GdScO$_3$ (space group P6$_3$cm) by DFT-r2SCAN -> cell volume 412.8 Å³, number of formula units Z 6